Q: What does DFT (PBEsol) give for a neutral Ti vacancy (site 2 of 3) in Ti5TaN6 (space group C2/m) (36-atom cell, from the pure elements)?
A: The formation energy E_f is 3.1 eV.

Task: estimate the DFT (r2SCAN) result for a neutral P_As center (next to 3 Ga and 1 In) in monoclinic InGa2PAs2 (space group Cm, #8) (36-atom cell, chemical potentials of the pure elements).
Answer: formation energy E_f 0.0 eV

Q: What does DFT (r2SCAN) give for a neutral Ti vacancy (site 2 of 2) in Ti4AuGaC2 (space group P-6m2) (32-atom cell, from the pure elements)?
A: The formation energy E_f is 4.4 eV.

Q: What does SevenNet-0 (machine-learned potential) give for a neutral Ti interstitial in Hf3TiO8 (space group P-43m) (24-atom cell, from the pure elements)?
A: The formation energy E_f is 2.6 eV.

Task: estimate the PET-MAD-S 1.6 (machine-learned potential) result for a neutral Mo vacancy in NbMoN (space group P4/nmm) (24-atom cell, from the pure elements).
Answer: formation energy E_f 3.2 eV

Task: estimate the hybrid DFT (HSE06) result for a neutral B_Co center in tetragonal MgScCo4B4 (space group P4/mmm, #123) (40-atom cell, chemical potentials of the pure elements) (remark: doubtful: it includes the strain energy of another functional's geometry).
Answer: formation energy E_f 1.3 eV

Q: What does DFT (r2SCAN) give for a neutral V_Zn center in tetragonal ScZn12 (space group I4/mmm, #139) (8f (0.25, 0.25, 0.25), under zinc-rich growth conditions)?
A: The formation energy E_f is 0.6 eV.

Q: What does DFT (PBEsol) give for a neutral V_Sb center (site 1 of 4) in a sheet of ordered Sb2Se1.5Te1.5 (20-atom cell, chemical potentials of the pure elements)?
A: The formation energy E_f is 1.8 eV.

Task: estimate the PET-OMAD-S (machine-learned potential) result for a neutral Hf_Zr center (site 1 of 2) in rhombohedral Hf2Zr2MoC5 (space group R3m, #160) (30-atom cell, chemical potentials of the pure elements) (remark: doubtful: the cells may differ in a second way, such as a distortion that only some of them made, so their differences needn't come from the stated change).
Answer: formation energy E_f -0.1 eV

Q: What does hybrid DFT (HSE06) give for a neutral Mn_Ir center (13-fold site) in orthorhombic Ti5MnIr6 (space group Immm, #71) (24-atom cell, chemical potentials of the pure elements) (remark: doubtful: it includes the strain energy of another functional's geometry)?
A: The formation energy E_f is 3.3 eV.

Q: What does MACE-MPA-0 (machine-learned potential) give for a neutral V_Sb center (site 1 of 5) in monoclinic ordered In0.2Ga0.8P0.5Sb0.5 (space group Cm, #8) (40-atom cell, chemical potentials of the pure elements)?
A: The formation energy E_f is 1.7 eV.

Task: estimate the hybrid DFT (HSE06) result for a neutral N vacancy in Ti6Ga2N (space group P4/mmm) (36-atom cell, from the pure elements) (remark: doubtful: it includes the strain energy of another functional's geometry).
Answer: formation energy E_f 3.9 eV

Task: estimate the DFT (PBEsol) result for a neutral Pb vacancy in Cs2MgPb (space group Cmcm) (32-atom cell, from the pure elements) (remark: doubtful).
Answer: formation energy E_f 1.6 eV

Task: estimate the PET-OMat-S (machine-learned potential) result for a neutral V_Tb center in hexagonal TbCuSi (space group P6_3/mmc, #194) (24-atom cell, chemical potentials of the pure elements).
Answer: formation energy E_f 4.1 eV

Task: estimate the hybrid DFT (HSE06) result for a neutral V_Ge center in monoclinic ordered CaSn0.5Ge0.5Se2 (space group P2/m, #10) (32-atom cell, chemical potentials of the pure elements) (remark: doubtful: it includes the strain energy of another functional's geometry).
Answer: formation energy E_f 1.2 eV

Q: What does rMS-RPBEl give for a neutral H_i center in triclinic ordered Sn1.5Si2.5Ge3C (space group P1, #1) (32-atom cell, chemical potentials of the pure elements) (remark: doubtful: it includes the strain energy of another functional's geometry)?
A: The formation energy E_f is -0.8 eV.

Q: What does DFT (PBEsol) give for a neutral C_i center in tetragonal Sr2CuNi3Sb4 (space group P-4m2, #115) (30-atom cell, chemical potentials of the pure elements)?
A: The formation energy E_f is 2.6 eV.

Task: estimate the DFT (r2SCAN) result for a neutral V_O center in tetragonal LiGeBO4 (space group I-4, #82) (under oxygen-rich conditions).
Answer: formation energy E_f 4.5 eV

Task: estimate the DFT (r2SCAN) result for a neutral Al vacancy (next to 8 Co) in Co2PtNi2Al5 (space group P4mm) (40-atom cell, from the pure elements).
Answer: formation energy E_f 3.3 eV

Q: What does DFT (PBEsol) give for a neutral V_La center (next to 1 Ir and 2 Pt) in monoclinic La8RuIrPt2 (space group P2/m, #10) (24-atom cell, chemical potentials of the pure elements)?
A: The formation energy E_f is 2.4 eV.

Task: estimate the DFT (r2SCAN) result for a neutral V_Mn center in orthorhombic CsMnO4 (cesium permanganate) (space group Pnma, #62) (under manganese-rich conditions).
Answer: formation energy E_f 6.3 eV

Q: What does PET-OMAD-S (machine-learned potential) give for a neutral Cu_Pt center in orthorhombic PtCuPS2 (space group Cmc2_1, #36) (30-atom cell, chemical potentials of the pure elements)?
A: The formation energy E_f is 2.1 eV.

Task: estimate the DFT (r2SCAN) result for a neutral V_O center in trigonal Tm2O2S (thulium oxysulfide) (space group P-3m1, #164) (under oxygen-rich conditions).
Answer: formation energy E_f 7.0 eV

Task: estimate the DFT (r2SCAN) result for a neutral N interstitial in Hf3Co2Zn3 (space group P31m) (24-atom cell, from the pure elements) (remark: doubtful).
Answer: formation energy E_f -0.8 eV

Q: What does MACE-MPA-0 (machine-learned potential) give for a neutral Mn-on-Co antisite (site 4 of 5) in Mn2FeCo5B4 (space group Cm) (36-atom cell, from the pure elements)?
A: The formation energy E_f is -0.3 eV.

Q: What does DFT (r2SCAN) give for a neutral Sc vacancy in Sc3Pt2Sn3 (space group P31m) (24-atom cell, from the pure elements)?
A: The formation energy E_f is 2.6 eV.

Task: estimate the r2SCAN+rVV10 result for a neutral Ge vacancy in Cs2GeI4 (space group I4/mmm) (Ge-rich).
Answer: formation energy E_f 0.6 eV

Q: What does DFT (r2SCAN) give for a neutral V_O center in tetragonal lead titanate (O-rich growth conditions, 2c site at fractional coordinates (0.5, 0, 0.35))?
A: The formation energy E_f is 5.3 eV.

Task: estimate the DFT (r2SCAN) result for a neutral O_i center in orthorhombic ScCuZrSe4 (space group Imma, #74) (28-atom cell, chemical potentials of the pure elements).
Answer: formation energy E_f -1.2 eV

Task: estimate the DFT-LDA result for a neutral La vacancy (next to 2 Ge, 1 P and 3 Te) in La6GeP2Te3 (space group P-1) (36-atom cell, from the pure elements).
Answer: formation energy E_f 4.4 eV

Task: estimate the hybrid DFT (HSE06) result for a neutral V_I center (site 1 of 2) in rhombohedral Sc7NiI12 (space group R-3, #148) (40-atom cell, chemical potentials of the pure elements) (remark: doubtful: it includes the strain energy of another functional's geometry).
Answer: formation energy E_f 3.3 eV

Q: What does MACE-MPA-0+D3(BJ) (machine-learned potential) give for a neutral V_Sr center (site 2 of 2) in tetragonal ordered Sr0.8Ca0.2Te (space group I4/mmm, #139) (30-atom cell, chemical potentials of the pure elements)?
A: The formation energy E_f is 5.1 eV.